DFT results

SrAg4In4 (space group #87); r2SCAN; nearest neighbours (Ag–In) 2.80 Å; nearest neighbours (Sr–Ag) 3.26 Å
Na3BiO(OH)4·2H2O (space group #2); r²SCAN+rVV10; elastic constant (C45) 4.1 GPa; elastic constant (C46) 0.4 GPa; elastic constant (C56) -0.9 GPa
single-layer MoSSe (Se side down)/Ru(11-20); r²SCAN+rVV10; unrelaxed work of separation 1.701 J/m²; spacing 2.166 Å; work function of the contact 4.442 eV; change of vacuum level on adding the sheet 0.881 eV
V2SiS4 (space group #62); r²SCAN+rVV10; shear modulus 43 GPa; Young's modulus 109 GPa
Ag2CoCr2S6 (space group #12); r2SCAN; formation energy -0.6 eV per atom
KNaNpSe3 (space group P21/m); r²SCAN+rVV10; distance to the next valence band of its spin 0.03 eV
Sc2TiIr3 (space group #65); r2SCAN; formation energy -1.0 eV per atom
PaSbH2 (space group #166); r²SCAN shifted to the HSE06 gap with spin–orbit coupling; refractive index at long wavelengths 5.67; electronic permittivity 32.2; refractive index at 589 nm 4.13; birefringence at long wavelengths 1.366; birefringence at 589 nm 0.849; onset of direct absorption at 1 per μm 0.40 eV
RbKCu2H4 (space group #216); HSE06; lattice constant a 7.754 Å; density 3.643 g/cm³; mean distance to the nearest neighbour 2.062 Å
monoclinic SrBiO3; r2SCAN; elastic constant (C46) 4.8 GPa
YF3 (yttrium(III) fluoride) (space group #165), (0001) surface, film 3.5 angstroms in thickness; PBEsol; calculated band gap 6.5 eV
Sr2AgGa3Al4 (space group P-4m2); r2SCAN; shear modulus 37.5 GPa; Young's modulus 93.6 GPa; Poisson ratio 0.25; density 4.70 g/cm³; hydrostatic bulk modulus 61.7 GPa; universal anisotropy index 0.07
Ag5Cu3F12 (space group #189); r²SCAN+U; formation energy -1.5 eV per atom
InNbO4 (space group P2/c), neutral In vacancy, In-rich; r2SCAN; unrelaxed formation energy 11.32 eV; change of net moment 1 μB
melilite-type Y2Be2GeO7, (101) surface, Y termination above O, from the bulk band edges; HSE06; surface electron affinity 1.1 eV
Li4Mn3SnO8 (space group #12); r²SCAN+U; energy above hull 48 meV/atom; density 4.66 g/cm³; formation energy with spin-orbit coupling -2.086 eV/atom
NaBa2Ni3O6 (space group C2/m); HSE06; sizes of the largest moments within atomic spheres (Ni) 0.78 μB
gamma-sodium ferrite, T = 300 K; r²SCAN+U; lattice thermal conductivity within one 100 nm grain (a) 2.4 W/(m K); lattice thermal conductivity within one 100 nm grain (b) 2.4 W/(m K); lattice thermal conductivity within one 100 nm grain (c) 3.7 W/(m K)
HfNbCu2Si4 (space group #99); r2SCAN; shear modulus 109 GPa; Young's modulus 266 GPa; Poisson ratio 0.22; density 7.31 g/cm³; hydrostatic bulk modulus 157 GPa; universal anisotropy index 0.33
Cd8SbAsP2I4 (space group #1); r²SCAN+rVV10; formation energy -0.3 eV per atom
Cs3AsO4 (space group Pnma); HSE06; calculated band gap 5.2 eV
SiGeSe2S2 (space group #1), 1/1 SL; HSE06+D3; density 3.314 g/cm³; mean distance to the nearest neighbour 2.195 Å; lattice constant a 6.116 Å; lattice constant b 6.564 Å; lattice constant c 8.269 Å; mean distance from S to its 2 nearest neighbours 2.182 Å
MgBi2 (space group #12); r²SCAN+rVV10; mean Bader basin volume (Mg) 8.2 Å³; mean Bader basin volume (Bi) 39.4 Å³
Mg4AuSn (space group #166); r2SCAN; field gradient Vzz (Sn) 12.2 ×10²¹ V/m²; field gradient's asymmetry (Sn) 0.00